compound  space group  functional  result
CoPdTiZr  P4mm  r2SCAN  unit cell volume (Z = 1) 63.20 Å³
Ca₂CuHgP₂  P6̄m2  PBEsol+D3  cell volume 117.9 Å³; number of formula units Z 1